tetragonal ZrNiGe [P4/nmm]
functional: GGA-PBEsol
unit cell volume (Z = 2): 92.86 Å³
volume per atom: 15.48 Å³

orthorhombic SrFe2OS2 [Pmmn]
functional: r²SCAN
unit cell volume (Z = 2): 224.6 Å³

hcp Sc [P63/mmc]
functional: vdW-DF3-opt2
unit cell volume: 47.50 Å³
number of atoms in the cell: 2

tetragonal Ba3Sr3La2In8 [I4/mmm]
functional: HSEsol
unit cell volume: 1072 Å³
number of atoms in the cell: 32

trigonal RbKTeO3 [P-3]
functional: r²SCAN
unit cell volume: 255.5 Å³
number of atoms in the cell: 12

tetragonal WRhPdPt [P4mm]
functional: r²SCAN
unit cell volume: 59.64 Å³
number of atoms in the cell: 4

trigonal BaAg2Se2 [P-3m1]
functional: r2SCAN+rVV10
unit cell volume: 130.9 Å³
number of formula units Z: 1

La3GaIn2 [P4/mmm]
functional: HSE06
unit cell volume (Z = 1): 177.0 Å³

cubic Al4SbAs3 [P-43m]
functional: GGA-PBEsol
unit cell volume: 195.6 Å³
number of formula units Z: 1
volume per atom: 24.44 Å³

Ti3NbW2C6 [C2/m]
functional: GGA-PBEsol
unit cell volume: 243.6 Å³
number of formula units Z: 2
volume per atom: 10.15 Å³

MnAs2 [Pnnm]
functional: GGA-PBEsol
unit cell volume: 91.95 Å³
number of atoms in the cell: 6

orthorhombic CaO2 [Immm]
functional: r²SCAN
unit cell volume: 76.20 Å³
number of atoms in the cell: 6